Calculated properties

| compound | space group | case | theory | result |
|---|---|---|---|---|
| half-Heusler IrSnTa | - | temperature: 300 | r2SCAN | r2SCAN BTE lattice thermal conductivity along c at 300 K 21.47 W/(m K) |
| BiCsSr | P4/nmm, no. 129 | temperature: 300 | r2SCAN | r2SCAN BTE lattice thermal conductivity along c at 300 K 0.49 W/(m K) |
| Be2PdS3 | P-4m2, no. 115 | temperature: 300 | r2SCAN | r2SCAN BTE lattice thermal conductivity along c at 300 K 14.48 W/(m K) |
| HfRu2Si | Fm-3m, no. 225 | temperature: 300 | r2SCAN+rVV10 | r2SCAN BTE lattice thermal conductivity along c at 300 K 16.99 W/(m K) |
| TmHO | Pnma | temperature: 300 | r2SCAN | r2SCAN BTE lattice thermal conductivity along c at 300 K 14.70 W/(m K) |
| NiO8Pd3 | P4332, no. 212 | temperature: 300 | r2SCAN | r2SCAN BTE lattice thermal conductivity along c at 300 K 54.43 W/(m K); r2SCAN isotope effect P = (κ_pure − κ_nat)/κ_nat on the lattice thermal conductivity at 300 K 10.1 % |
| ordered Ga0.75Al0.25N | P63mc, no. 186 | temperature: 300 | r2SCAN | r2SCAN BTE lattice thermal conductivity along c at 300 K 142.89 W/(m K) |
| Al9Bi2CaSb7Te | R3m, no. 160 | temperature: 300 | r2SCAN | r2SCAN BTE lattice thermal conductivity along c at 300 K 4.20 W/(m K) |
| AlO4W | C2/m, no. 12 | temperature: 300 | r2SCAN | r2SCAN BTE lattice thermal conductivity along c at 300 K 27.78 W/(m K) |
| ordered CdIn1.5Ga0.5GeN4 | P1, no. 1 | temperature: 300 | r2SCAN | r2SCAN BTE lattice thermal conductivity along c at 300 K 28.73 W/(m K) |